r²SCAN run on Ga2CuZr6 (space group P-62m) finished: nearest-neighbour Zr–Cu distance = 2.67 angstrom, nearest-neighbour Zr–Ga distance = 2.92 angstrom
r2SCAN+U+rVV10 run on CuCsCl2F (space group I4/mmm) finished: nearest-neighbour Cu–F distance = 1.82 angstrom, nearest-neighbour Cu–Cl distance = 2.27 angstrom, nearest-neighbour Cs–Cl distance = 3.47 angstrom
r2SCAN+rVV10 run on BiSn4 (space group P21/c) finished: nearest-neighbour spacing d(Sn–Sn) = 3.08 angstrom, nearest-neighbour Sn–Bi distance = 3.20 angstrom
r²SCAN run on AlSc6Te2 (space group P-62m) finished: nearest-neighbour Sc–Al distance = 2.76 angstrom, nearest-neighbour Sc–Te distance = 2.96 angstrom
r²SCAN run on YSeO3Cl (space group Pnma) finished: nearest-neighbour Se–O distance = 1.67 angstrom, nearest-neighbour Y–O distance = 2.20 angstrom, nearest-neighbour Y–Cl distance = 2.73 angstrom
r²SCAN run on SnWV (space group I4/mmm) finished: nearest-neighbour V–W distance = 2.65 angstrom, nearest-neighbour V–Sn distance = 2.82 angstrom
r2SCAN+rVV10 run on monoclinic Pb3(PO4)2 (space group C2/c) finished: nearest-neighbour P–O distance = 1.54 angstrom, nearest-neighbour Pb–O distance = 2.37 angstrom
r²SCAN run on Zn4CuY (space group Pmma) finished: nearest-neighbour Cu–Zn distance = 2.33 angstrom, nearest-neighbour Y–Cu distance = 2.78 angstrom
r2SCAN+rVV10 run on LaCeSbBr2 (space group P3m1) finished: nearest-neighbour Ce–Br distance = 3.08 angstrom, nearest-neighbour La–Br distance = 3.11 angstrom, nearest-neighbour Ce–Sb distance = 3.15 angstrom
r2SCAN+rVV10 run on Tl2InNpI6 (space group R3) finished: nearest-neighbour Np–I distance = 3.11 angstrom, nearest-neighbour In–I distance = 3.37 angstrom, nearest-neighbour Tl–I distance = 3.45 angstrom
r²SCAN run on HoNiSb (space group F-43m) finished: nearest-neighbour Ho–Ni distance = 2.72 angstrom, nearest-neighbour Ni–Sb distance = 2.72 angstrom
r2SCAN+U+rVV10 run on SnMnCdCl6 (space group P-31c) finished: nearest-neighbour Mn–Cl distance = 2.54 angstrom, nearest-neighbour Cd–Cl distance = 2.62 angstrom, nearest-neighbour Sn–Cl distance = 2.84 angstrom
r²SCAN run on Ga4Au7Ca3 (space group C2/m) finished: nearest-neighbour Au–Ga distance = 2.55 angstrom, nearest-neighbour Ca–Au distance = 3.07 angstrom
r²SCAN run on MgIrTlH6 (space group P312) finished: nearest-neighbour Ir–H distance = 1.67 angstrom, nearest-neighbour Mg–H distance = 2.05 angstrom, nearest-neighbour Tl–H distance = 2.53 angstrom
r2SCAN+U run on Li6CoO4 (space group P42/nmc) finished: nearest-neighbour Li–O distance = 1.89 angstrom, nearest-neighbour Co–O distance = 1.99 angstrom
r²SCAN run on ZnAuMg2 (space group P21/m) finished: nearest-neighbour Au–Zn distance = 2.65 angstrom, nearest-neighbour Mg–Au distance = 2.76 angstrom
r2SCAN+rVV10 run on Ag4GeTe4 (space group Cmcm) finished: nearest-neighbour Ge–Te distance = 2.62 angstrom, nearest-neighbour Ag–Te distance = 2.74 angstrom
r2SCAN+U run on Cr2BaO4 (space group Pmmn) finished: nearest-neighbour Cr–O distance = 1.97 angstrom, nearest-neighbour Ba–O distance = 2.53 angstrom
r2SCAN+rVV10 run on YPSe3S (space group P-1) finished: nearest-neighbour P–S distance = 2.07 angstrom, nearest-neighbour P–Se distance = 2.16 angstrom, nearest-neighbour Y–S distance = 2.81 angstrom
r2SCAN+U run on spinel Co2ZnO4 finished: nearest-neighbour Co–O distance = 1.91 angstrom, nearest-neighbour Zn–O distance = 1.94 angstrom
r2SCAN+rVV10 run on Bi2Se3 (space group C2/m) finished: nearest-neighbour Bi–Se distance = 2.73 angstrom
r²SCAN run on Ho5Si3C (space group P63/mcm) finished: nearest-neighbour Ho–C distance = 2.45 angstrom, nearest-neighbour Ho–Si distance = 2.98 angstrom
r2SCAN+U run on CrS2O8 (space group P1) finished: nearest-neighbour S–O distance = 1.42 angstrom, nearest-neighbour Cr–O distance = 1.84 angstrom
r²SCAN run on WMgSr2O6 (space group C2/m) finished: nearest-neighbour W–O distance = 1.92 angstrom, nearest-neighbour Mg–O distance = 2.06 angstrom, nearest-neighbour Sr–O distance = 2.55 angstrom
r²SCAN run on IrMgY2O6 (space group P21/c) finished: nearest-neighbour Ir–O distance = 1.99 angstrom, nearest-neighbour Mg–O distance = 2.03 angstrom, nearest-neighbour Y–O distance = 2.25 angstrom
r²SCAN run on IrLaSi (space group P63/mmc) finished: nearest-neighbour Ir–Si distance = 2.38 angstrom, nearest-neighbour La–Ir distance = 3.26 angstrom
r²SCAN run on GaZnZrSc (space group F-43m) finished: nearest-neighbour Sc–Ga distance = 2.88 angstrom, nearest-neighbour Sc–Zn distance = 2.88 angstrom, nearest-neighbour Zr–Zn distance = 2.88 angstrom
r²SCAN run on ZnRhRuGe (space group F-43m) finished: nearest-neighbour Rh–Zn distance = 2.59 angstrom, nearest-neighbour Ru–Ge distance = 2.59 angstrom, nearest-neighbour Ru–Zn distance = 2.59 angstrom
r2SCAN+rVV10 run on Cs2YbInI6 (space group Fm-3m) finished: nearest-neighbour Yb–I distance = 3.01 angstrom, nearest-neighbour In–I distance = 3.12 angstrom, nearest-neighbour Cs–I distance = 4.34 angstrom
r2SCAN+rVV10 run on RbTbIn2I6 (space group R3) finished: nearest-neighbour Tb–I distance = 3.02 angstrom, nearest-neighbour In–I distance = 3.39 angstrom, nearest-neighbour Rb–I distance = 3.53 angstrom
r2SCAN+rVV10 run on Ba4RhCu (space group P2/m) finished: nearest-neighbour Ba–Rh distance = 3.00 angstrom, nearest-neighbour Ba–Cu distance = 3.17 angstrom
r2SCAN+rVV10 run on C14H14ClNO4 (space group Cc) finished: nearest-neighbour H–N distance = 1.03 angstrom, nearest-neighbour C–H distance = 1.08 angstrom, nearest-neighbour C–O distance = 1.21 angstrom, nearest-neighbour C–N distance = 1.32 angstrom, nearest-neighbour spacing d(C–C) = 1.39 angstrom, nearest-neighbour C–Cl distance = 1.74 angstrom